* Ba4SbPO (I4mm): HSE06+SOC intrinsic σ/τ at 600 K 9e-05 ×10¹⁸ per Ω m s, intrinsic σ/τ at 900 K 0.0052 ×10¹⁸ per Ω m s
* Ag5BiF8 (I-4m2): r2SCAN+SOC (remark: The holes are so heavy that they may hop rather than move in bands, which the calculation assumes) intrinsic σ/τ at 900 K 0.00024 ×10¹⁸ per Ω m s
* silver bismuth sulfide (R-3m): r2SCAN+SOC (remark: The undoped crystal's own electrons and holes change the coefficient by 10 μV/K or more up to 10¹⁹ per cm³ at 600 K and up to 10²⁰ at 900 K, and the second set's often at heavier doping and lower temperature too. Those values hang on the gap, and on giving electrons and holes the same relaxation time. r2SCAN usually makes a gap too narrow. HSE06 gives these bands a gap of 0.67 eV) intrinsic σ/τ at 300 K 0.0025 ×10¹⁸ per Ω m s, intrinsic σ/τ at 600 K 0.31 ×10¹⁸ per Ω m s, intrinsic σ/τ at 900 K 2.0 ×10¹⁸ per Ω m s
* LaAgO3 (Pbcm): r2SCAN+SOC (remark: The undoped crystal's own electrons and holes change the coefficient by 10 μV/K or more up to 10¹⁸ per cm³ at 900 K, and the second set's often at heavier doping and lower temperature too. Those values hang on the gap, and on giving electrons and holes the same relaxation time. r2SCAN usually makes a gap too narrow) a-axis electrical conductivity per relaxation time σ/τ of the undoped material at 900 K 0.00058 ×10¹⁸ per Ω m s, conductivity-to-relaxation-time ratio (undoped, c direction, 900 K) 0.0021 ×10¹⁸ per Ω m s
* orthorhombic Ga2Se3 (Imm2): HSE06+SOC intrinsic σ/τ at 900 K 0.00028 ×10¹⁸ per Ω m s
* BaCuSb (P63/mmc): HSE06+SOC a-axis electrical conductivity per relaxation time σ/τ of the undoped material at 300 K 2.2 ×10¹⁸ per Ω m s, a-axis electrical conductivity per relaxation time σ/τ of the undoped material at 600 K 4.8 ×10¹⁸ per Ω m s, a-axis electrical conductivity per relaxation time σ/τ of the undoped material at 900 K 8.1 ×10¹⁸ per Ω m s, conductivity-to-relaxation-time ratio (undoped, c direction, 300 K) 0.58 ×10¹⁸ per Ω m s, conductivity-to-relaxation-time ratio (undoped, c direction, 600 K) 1.3 ×10¹⁸ per Ω m s, conductivity-to-relaxation-time ratio (undoped, c direction, 900 K) 2.3 ×10¹⁸ per Ω m s
* Ba3ThSe7 (Imm2): HSE06+SOC intrinsic σ/τ at 900 K 0.00041 ×10¹⁸ per Ω m s
* SrWON2 (P1): HSE06+SOC intrinsic σ/τ at 900 K 0.0020 ×10¹⁸ per Ω m s
* C9H9Br2CuN2 (C2/m): r2SCAN+SOC (remark: The undoped crystal's own electrons and holes change the coefficient by 10 μV/K or more up to 10¹⁹ per cm³ at 300 K, up to 10²¹ at 600 K and up to 10²¹ at 900 K, and the second set's often at heavier doping and lower temperature too. Those values, of which some even have their sign reversed, hang on the gap, and on giving electrons and holes the same relaxation time. r2SCAN usually makes a gap too narrow. HSE06 gives these bands a gap of 1.19 eV; The holes are so heavy that they may hop rather than move in bands, which the calculation assumes) intrinsic electrical conductivity in the most conductive direction divided by the relaxation time at 300 K 0.021 ×10¹⁸ per Ω m s, intrinsic electrical conductivity in the most conductive direction divided by the relaxation time at 600 K 0.83 ×10¹⁸ per Ω m s, intrinsic electrical conductivity in the most conductive direction divided by the relaxation time at 900 K 2.9 ×10¹⁸ per Ω m s, undoped conductivity-to-relaxation-time ratio in the second most conductive principal direction at 300 K 0.019 ×10¹⁸ per Ω m s, undoped conductivity-to-relaxation-time ratio in the second most conductive principal direction at 600 K 0.38 ×10¹⁸ per Ω m s, undoped conductivity-to-relaxation-time ratio in the second most conductive principal direction at 900 K 0.83 ×10¹⁸ per Ω m s
* AgV3O8 (P21/m): r2SCAN+SOC (remark: The undoped crystal's own electrons and holes change the coefficient by 10 μV/K or more up to 10¹⁸ per cm³ at 600 K and up to 10²⁰ at 900 K, and the second set's often at heavier doping and lower temperature too. Those values, of which some even have their sign reversed, hang on the gap, and on giving electrons and holes the same relaxation time. r2SCAN usually makes a gap too narrow. HSE06 gives these bands a gap of 2.04 eV; The holes are so heavy that they may hop rather than move in bands, which the calculation assumes) intrinsic σ/τ at 600 K 0.0024 ×10¹⁸ per Ω m s, intrinsic σ/τ at 900 K 0.064 ×10¹⁸ per Ω m s
* Zn3In2Te6 (R3): r2SCAN+SOC (remark: The undoped crystal's own electrons and holes change the coefficient by 10 μV/K or more up to 10¹⁸ per cm³ at 900 K, and the second set's often at heavier doping and lower temperature too. Those values hang on the gap, and on giving electrons and holes the same relaxation time. r2SCAN usually makes a gap too narrow. HSE06 gives these bands a gap of 1.25 eV) intrinsic σ/τ at 600 K 0.00027 ×10¹⁸ per Ω m s, intrinsic σ/τ at 900 K 0.011 ×10¹⁸ per Ω m s
* Sr4AsNTe (Cmcm): HSE06+SOC a-axis electrical conductivity per relaxation time σ/τ of the undoped material at 600 K 8.4e-05 ×10¹⁸ per Ω m s, a-axis electrical conductivity per relaxation time σ/τ of the undoped material at 900 K 0.0063 ×10¹⁸ per Ω m s, b-axis electrical conductivity per relaxation time σ/τ of the undoped material at 600 K 2.5e-05 ×10¹⁸ per Ω m s, b-axis electrical conductivity per relaxation time σ/τ of the undoped material at 900 K 0.0018 ×10¹⁸ per Ω m s, conductivity-to-relaxation-time ratio (undoped, c direction, 600 K) 8.3e-05 ×10¹⁸ per Ω m s, conductivity-to-relaxation-time ratio (undoped, c direction, 900 K) 0.0063 ×10¹⁸ per Ω m s
* Al5Sb3Te3 (Pmm2): HSE06+SOC a-axis electrical conductivity per relaxation time σ/τ of the undoped material at 900 K 0.0021 ×10¹⁸ per Ω m s, b-axis electrical conductivity per relaxation time σ/τ of the undoped material at 900 K 0.00055 ×10¹⁸ per Ω m s, conductivity-to-relaxation-time ratio (undoped, c direction, 900 K) 0.00080 ×10¹⁸ per Ω m s
* ZnAlSbTe (R3m): HSE06+SOC a-axis electrical conductivity per relaxation time σ/τ of the undoped material at 900 K 7.5e-05 ×10¹⁸ per Ω m s, conductivity-to-relaxation-time ratio (undoped, c direction, 900 K) 5.3e-05 ×10¹⁸ per Ω m s
* Zr3Ni4Ge4 (Immm): r2SCAN+SOC (remark: The undoped crystal's own electrons and holes change the coefficient by 10 μV/K or more up to 10²⁰ per cm³ at 300 K, up to 10²¹ at 600 K and up to 10²¹ at 900 K, and the second set's often at heavier doping and lower temperature too. Those values hang on the overlap, and on giving electrons and holes the same relaxation time. HSE06 gives these bands no gap) conductivity-to-relaxation-time ratio (undoped, c direction, 300 K) 20 ×10¹⁸ per Ω m s, conductivity-to-relaxation-time ratio (undoped, c direction, 600 K) 25 ×10¹⁸ per Ω m s, conductivity-to-relaxation-time ratio (undoped, c direction, 900 K) 32 ×10¹⁸ per Ω m s
* GeSbTe3 (R-3): HSE06+SOC a-axis electrical conductivity per relaxation time σ/τ of the undoped material at 300 K 0.0016 ×10¹⁸ per Ω m s, a-axis electrical conductivity per relaxation time σ/τ of the undoped material at 600 K 0.14 ×10¹⁸ per Ω m s, a-axis electrical conductivity per relaxation time σ/τ of the undoped material at 900 K 0.79 ×10¹⁸ per Ω m s, conductivity-to-relaxation-time ratio (undoped, c direction, 300 K) 0.00087 ×10¹⁸ per Ω m s, conductivity-to-relaxation-time ratio (undoped, c direction, 600 K) 0.062 ×10¹⁸ per Ω m s, conductivity-to-relaxation-time ratio (undoped, c direction, 900 K) 0.35 ×10¹⁸ per Ω m s
* YInSe2 (R-3m): r2SCAN+SOC (remark: The undoped crystal's own electrons and holes change the coefficient by 10 μV/K or more up to 10¹⁸ per cm³ at 900 K, and the second set's often at heavier doping and lower temperature too. Those values hang on the gap, and on giving electrons and holes the same relaxation time. r2SCAN usually makes a gap too narrow. HSE06 gives these bands a gap of 1.15 eV) intrinsic σ/τ at 600 K 0.0018 ×10¹⁸ per Ω m s, intrinsic σ/τ at 900 K 0.056 ×10¹⁸ per Ω m s
* perovskite BaZrS3 (Pnma): r2SCAN+SOC (remark: The undoped crystal's own electrons and holes change the coefficient by 10 μV/K or more up to 10¹⁸ per cm³ at 900 K, and the second set's often at heavier doping and lower temperature too. Those values hang on the gap, and on giving electrons and holes the same relaxation time. r2SCAN usually makes a gap too narrow. HSE06 gives these bands a gap of 1.75 eV) intrinsic σ/τ at 900 K 0.0058 ×10¹⁸ per Ω m s
* Sr6SbP3 (P21/m): r2SCAN+SOC (remark: The undoped crystal's own electrons and holes change the coefficient by 10 μV/K or more up to 10¹⁸ per cm³ at 900 K, and the second set's often at heavier doping and lower temperature too. Those values hang on the gap, and on giving electrons and holes the same relaxation time. r2SCAN usually makes a gap too narrow. HSE06 gives these bands a gap of 1.28 eV) intrinsic electrical conductivity in the most conductive direction divided by the relaxation time at 600 K 0.00041 ×10¹⁸ per Ω m s, intrinsic electrical conductivity in the most conductive direction divided by the relaxation time at 900 K 0.029 ×10¹⁸ per Ω m s, undoped conductivity-to-relaxation-time ratio in the second most conductive principal direction at 600 K 4.4e-05 ×10¹⁸ per Ω m s, undoped conductivity-to-relaxation-time ratio in the second most conductive principal direction at 900 K 0.0022 ×10¹⁸ per Ω m s, undoped conductivity-to-relaxation-time ratio in the third most conductive principal direction at 600 K 3.7e-05 ×10¹⁸ per Ω m s, undoped conductivity-to-relaxation-time ratio in the third most conductive principal direction at 900 K 0.0019 ×10¹⁸ per Ω m s
* BiZnInS4 (Imma): r2SCAN+SOC (remark: The undoped crystal's own electrons and holes change the coefficient by 10 μV/K or more up to 10¹⁹ per cm³ at 900 K, and the second set's often at heavier doping and lower temperature too. Those values hang on the gap, and on giving electrons and holes the same relaxation time. r2SCAN usually makes a gap too narrow. HSE06 gives these bands a gap of 1.20 eV) a-axis electrical conductivity per relaxation time σ/τ of the undoped material at 600 K 0.0047 ×10¹⁸ per Ω m s, a-axis electrical conductivity per relaxation time σ/τ of the undoped material at 900 K 0.11 ×10¹⁸ per Ω m s, b-axis electrical conductivity per relaxation time σ/τ of the undoped material at 600 K 0.0038 ×10¹⁸ per Ω m s, b-axis electrical conductivity per relaxation time σ/τ of the undoped material at 900 K 0.089 ×10¹⁸ per Ω m s, conductivity-to-relaxation-time ratio (undoped, c direction, 600 K) 0.0028 ×10¹⁸ per Ω m s, conductivity-to-relaxation-time ratio (undoped, c direction, 900 K) 0.069 ×10¹⁸ per Ω m s
* HfSiSe (P4/nmm): HSE06+SOC a-axis electrical conductivity per relaxation time σ/τ of the undoped material at 300 K 380 ×10¹⁸ per Ω m s, a-axis electrical conductivity per relaxation time σ/τ of the undoped material at 600 K 380 ×10¹⁸ per Ω m s, a-axis electrical conductivity per relaxation time σ/τ of the undoped material at 900 K 370 ×10¹⁸ per Ω m s, conductivity-to-relaxation-time ratio (undoped, c direction, 600 K) 32 ×10¹⁸ per Ω m s, conductivity-to-relaxation-time ratio (undoped, c direction, 900 K) 34 ×10¹⁸ per Ω m s
* CdAlSbS (R3m): r2SCAN+SOC (remark: The undoped crystal's own electrons and holes change the coefficient by 10 μV/K or more up to 10¹⁸ per cm³ at 600 K and up to 10¹⁹ at 900 K, and the second set's often at heavier doping and lower temperature too. Those values hang on the gap, and on giving electrons and holes the same relaxation time. r2SCAN usually makes a gap too narrow. HSE06 gives these bands a gap of 0.83 eV) a-axis electrical conductivity per relaxation time σ/τ of the undoped material at 300 K 7.2e-05 ×10¹⁸ per Ω m s, a-axis electrical conductivity per relaxation time σ/τ of the undoped material at 600 K 0.023 ×10¹⁸ per Ω m s, a-axis electrical conductivity per relaxation time σ/τ of the undoped material at 900 K 0.20 ×10¹⁸ per Ω m s, conductivity-to-relaxation-time ratio (undoped, c direction, 300 K) 5.4e-05 ×10¹⁸ per Ω m s, conductivity-to-relaxation-time ratio (undoped, c direction, 600 K) 0.018 ×10¹⁸ per Ω m s, conductivity-to-relaxation-time ratio (undoped, c direction, 900 K) 0.17 ×10¹⁸ per Ω m s
* BaMg2Pb2 (P4/nmm): r2SCAN+SOC (remark: The undoped crystal's own electrons and holes change the coefficient by 10 μV/K or more up to 10²¹ per cm³ at 300 K, up to 10²¹ at 600 K and up to 10²¹ at 900 K, and the second set's often at heavier doping and lower temperature too. Those values, of which some even have their sign reversed, hang on the overlap, and on giving electrons and holes the same relaxation time. r2SCAN can close a real gap. HSE06 gives these bands no gap) a-axis electrical conductivity per relaxation time σ/τ of the undoped material at 300 K 360 ×10¹⁸ per Ω m s, a-axis electrical conductivity per relaxation time σ/τ of the undoped material at 600 K 340 ×10¹⁸ per Ω m s, a-axis electrical conductivity per relaxation time σ/τ of the undoped material at 900 K 330 ×10¹⁸ per Ω m s, conductivity-to-relaxation-time ratio (undoped, c direction, 300 K) 9.6 ×10¹⁸ per Ω m s, conductivity-to-relaxation-time ratio (undoped, c direction, 600 K) 10 ×10¹⁸ per Ω m s, conductivity-to-relaxation-time ratio (undoped, c direction, 900 K) 11 ×10¹⁸ per Ω m s
* In3GaN4 (Cm): r2SCAN+SOC (remark: The undoped crystal's own electrons and holes change the coefficient by 10 μV/K or more up to 10¹⁹ per cm³ at 600 K and up to 10²⁰ at 900 K, and the second set's often at heavier doping and lower temperature too. Those values, of which some even have their sign reversed, hang on the gap, and on giving electrons and holes the same relaxation time. r2SCAN usually makes a gap too narrow. HSE06 gives these bands a gap of 1.02 eV) intrinsic σ/τ at 300 K 0.0029 ×10¹⁸ per Ω m s, intrinsic σ/τ at 600 K 0.20 ×10¹⁸ per Ω m s, intrinsic σ/τ at 900 K 0.93 ×10¹⁸ per Ω m s